First-principles data

LDA gives NbNiCuIn (space group No. 216) a ΔEf of -0.09 eV/atom.
r²SCAN+U gives NiCr2ReO6 (space group R-3) a modulus of rigidity (G) of 66 GPa and a Young's modulus (Y) of 170 GPa.
r²SCAN+rVV10 gives a-Sb55Te26Ge10Se9 (remark: a learned potential made the glass) a dens. of 5.85 g/cm^3.
PBEsol+DMFT at 600 K with a fixed double counting predicts that Fe3Zn (space group No. 225) (double counting: fixed, bands: pbesol, kelvin: 600) has a magnetic-ion contribution to the states at the poorer edge of the DMFT gap (0 if there is no gap or a wide band sets it) of 0.00 %.
r2SCAN gives Ag5Al2 (space group No. 71) an average partial charge on silver by Bader partitioning of -0.33 e and an average partial charge on aluminum by Bader partitioning of 0.82 e.
r²SCAN+rVV10 gives Fm-3m VN(100) on Pnma BaCu2Se2(100) a shortest film–substrate distance of 1.85 angstrom and a dipole potential step across the interface of -0.869 eV.
r²SCAN+U gives Ni2Al6O11 (space group No. 147) a total magnetic moment per atom of 0.00 μ_B/atom.
r2SCAN predicts that HfTiCAs (space group P63mc) has an interband imaginary permittivity ε″ at 0.5 eV of 23, an interband imaginary permittivity ε″ at 0.75 eV of 13, an interband imaginary permittivity ε″ at 1 eV of 9.9, an interband imaginary permittivity ε″ at 1.25 eV of 13, an interband imaginary permittivity ε″ at 1.5 eV of 16 and an interband imaginary permittivity ε″ at 2 eV of 14.
HSE06 gives LiHgPO4 (space group No. 113) an ε_inf of 3.12, a RI of 1.77, a refractive index anisotropy (Δn) of 0.134, a reflectance in the transparent region below the gap of 0.077 and an electronic polarizability of 8.47 Å³ per formula unit.
r2SCAN gives ZrTi2As (space group No. 63) a ħω_p (intraband, unscreened) of 2.75 eV, a smallest principal Drude plasma energy ħω_p of 2.05 eV, a lowest volume plasmon energy Ep of 18.52 eV, a solar absorptance of an opaque sample of 46 %, a visible light transmittance of a 10 nm film of 26 % and a width of the photon-energy range with hyperbolic dispersion of 0.00 eV.
r2SCAN predicts that a-Si0.75B0.16Zr0.09O1.28N0.43 (remark: a learned potential made the glass) has an ε(0) of 5.547.
r²SCAN+rVV10 predicts that C16H20MnN6O8 (space group No. 2) has an occupation n_3d per Mn atom of 5.2, an occupied Mn 3d band centre relative to the VBM of -1.84 eV, an occupation n_2p per C atom of 2.4, an occupied C 2p band centre relative to the VBM of -6.42 eV, an occupation n_2p per O atom of 4.9 and an occupied O 2p band centre relative to the VBM of -5.20 eV.
r2SCAN predicts that TaNbS (space group No. 129) has a ρλ product along the least favorable axis of 40.3 ×10⁻¹⁶ Ω m².
r2SCAN gives MgHg(SO4)2 (space group C2/m) an occupation n_5d per Hg atom of 9.9, an occupied Hg 5d band centre relative to the VBM of -4.81 eV, an occupation n_3p per S atom of 1.2, an occupied S 3p band centre relative to the VBM of -6.30 eV, an occupation n_2p per O atom of 5.0 and an occupied O 2p band centre relative to the VBM of -3.12 eV.
r2SCAN gives Hf4Pd15Al (space group No. 123) a volume-specific absorption cross-section σ_abs/V of a small sphere in H₂O (400–700 nm) of 7.5 μm²/μm³ and a volume-specific absorption cross-section σ_abs/V of a small sphere in H₂O (700–1350 nm) of 1.9 μm²/μm³.
r²SCAN+rVV10 predicts that the (10-11) facet of LaZnSbS (space group No. 166) (top layer Zn, then Sb and S) has a surface relaxation Δz of the outer Zn atoms (relative to the slab center, outward positive) of -2.23 angstrom.